1. amorphous Si59Al36P5 oxide: r2SCAN meta-GGA (remark: a learned potential made the glass) static dielectric constant ε_0 5.361